{"formula": "AlGa₄BN₆", "sg": "R3", "case": "under an applied pressure of 6 GPa", "xc": "DFT (PBEsol)", "volume [Å³/atom]": 9.9}